LuNiC2 [P4/nmm] was studied in GGA-PBEsol, where its incompressibility equals 196 GPa.
CrCoTlO6 [No. 149] was studied in SevenNet-0 (machine-learned potential), where its c44 equals 13.04 GPa, its Poisson's ratio (Voigt–Reuss–Hill average) equals 0.411, its vL (polycrystal) equals 4.331 km s⁻¹, its polycrystalline transverse sound velocity equals 1.682 km s⁻¹ and its Debye temperature (elastic) equals 252.2 K.
Within r2SCAN+rVV10, RbAlN4H8 [No. 85] is found to have an EFG tensor eigenvalue Vzz for Rb of 5.84 ×10²¹ V/m², a ηQ(Rb) of 0.00, a Rb quadrupolar coupling constant CQ (absolute value) of 18.8 MHz, a frequency of the uppermost Rb NQR line of 9.42 MHz, an EFG tensor eigenvalue Vzz for Al of -0.81 ×10²¹ V/m² and a ηQ(Al) of 0.00.
Within r²SCAN, W2RhB2 [P4/mbm] is found to have an optical reflectivity R at 450 nm of 52 %, an optical reflectivity R at 550 nm of 52 %, an optical reflectivity R at 633 nm of 50 % and an optical reflectivity R at 650 nm of 51 %.
Mo2O2ICl7 [P1] (at 1 GPa) was studied in M06-SX, where its calculated band-gap energy equals 1.46 eV.
NpMnY2O8 [No. 12] was studied in HSE, where its calculated band-gap energy equals 2.41 eV.
Within r²SCAN, Zn4Ho8Ba5O21 [No. 87] is found to have a second-order elastic constant C11 of 240 GPa, a second-order elastic constant C12 of 82.3 GPa, a second-order elastic constant C13 of 71.2 GPa, a second-order elastic constant C33 of 298 GPa, a second-order elastic constant C44 of 44.8 GPa and a second-order elastic constant C66 of 64.3 GPa.
RbTlO2 [R-3m] was studied in r2SCAN+SOC (remark: The undoped crystal's own electrons and holes change the coefficient by 10 μV/K or more up to 10¹⁸ per cm³ at 900 K, and the second set's often at heavier doping and lower temperature too. Those values hang on the gap, and on giving electrons and holes the same relaxation time. r2SCAN usually makes a gap too narrow. HSE06 gives these bands a gap of 2.02 eV), where its undoped electrical conductivity over relaxation time at 900 K equals 0.0073 ×10¹⁸ per Ω m s.
ScYO3 [No. 73] was studied in HSE, where its electronic dielectric constant equals 3.75, its optical index n equals 1.94, its double refraction equals 0.010, its normal-incidence reflectance below the band gap equals 0.102 and its electronic polarizability volume equals 7.64 Å³ per formula unit.
AuK2At [No. 11] was studied in r2SCAN+rVV10, where its valence-band separation Ev1 − Ev2 equals 1.38 eV.
Within r²SCAN, Zn4Pd2Sr [No. 136] is found to have an interband part of Im ε(ω) at a photon energy of 3 eV of 11 and an interband part of Im ε(ω) at a photon energy of 5 eV of 4.8.
AlPdNiLa [No. 186] was studied in r²SCAN, where its optical reflectivity R at 450 nm equals 51 %, its optical reflectivity R at 550 nm equals 58 %, its optical reflectivity R at 633 nm equals 51 % and its optical reflectivity R at 650 nm equals 50 %.
Within r2SCAN+U, Ni4MgO8 [No. 166] (at 300 K) is found to have a third- to second-order force ratio F3/F2 in percent at classical thermal displacements of 13, a percentage contribution of four-phonon processes to the scattering of heat-carrying phonons of 3 and a coherences' conductivity κC as a percentage of total lattice thermal conductivity of 1.
Re3Mo4W5C12 [No. 38] (gap: HSE06, wavelength: 365, period: 100, width: 30, height: 135) was studied in Meep, on r2SCAN, where its wire-grid extinction ratio (ER) at λ = 365 nm equals 56.9 dB and its wire-grid transmittance T at λ = 365 nm equals 61 %.
Ta3C2 [R-3m] was studied in r2SCAN+rVV10, where its mean atomic volume equals 12.6 Å³/atom.
Zr3CrAl2C2 [P3m1] was studied in HSE (remark: doubtful), where its E_form equals -0.54 eV atom⁻¹.
Within r2SCAN+rVV10, Hf2PSe2 [No. 166] is found to have a G-modulus of 33 GPa and an E-modulus of 82 GPa.
As measured, unstrained FeCo (phase not stated) has a band gap of 0 eV (metallic, no gap). FeCo [No. 12] (+3% biaxial strain in the (001) plane) was studied in PBEsol+DMFT, where its calculated band-gap energy equals 0.00 eV.
Within r²SCAN, ScRh6Ga5 [Cmmm] is found to have an optical reflectivity R at 450 nm of 46 %, an optical reflectivity R at 550 nm of 44 %, an optical reflectivity R at 633 nm of 45 % and an optical reflectivity R at 650 nm of 46 %.
Within r²SCAN, Sn2Mg4Ca [No. 136] is found to have a G-modulus of 23.3 GPa, an E-modulus of 59.4 GPa, a Poisson's ratio of 0.27, a mass density of 3.51 g cm⁻³, a bulk modulus of elasticity of 43.2 GPa and a universal elastic anisotropy index of 0.36.
Within r²SCAN, AgPt5Si [No. 123] is found to have an axial strain εa (%) at a volume strain of 1% of 0.30 and a Δc/c0 in percent at a ΔV/V0 of 1% of 0.40.
Within HSE, the F_O–Ga_Sn pair in tetragonal SnO is found to have an association energy (F_O^{+1} + Ga_Sn^{+1} → (F_O-Ga_Sn)^{+2}, > 0 is attractive) of 0.48 eV and an association energy (F_O^{+1} + Ga_Sn^{-1} → (F_O-Ga_Sn)^{0}, > 0 is attractive) of 0.45 eV.
ordered PdIn0.75Ga0.25 [No. 146] was studied in r²SCAN, where its average Pd Bader charge equals -0.56 e, its average In Bader charge equals 0.60 e and its average Ga Bader charge equals 0.45 e.
PdW4 [No. 69] was studied in LDA (remark: doubtful: it includes the strain energy of another functional's geometry), where its E_form equals 0.06 eV atom⁻¹.